Computed values

Cu(H2PO2)2 (P21/c) was studied in r²SCAN+rVV10 shifted to the HSE06 gap, where its refractive index (589 nm, 47° from c) equals 1.66, its b-axis refractive index at 589 nm equals 1.68 and its refractive index for 589 nm light polarised at an angle of 39° to the a-axis equals 1.73.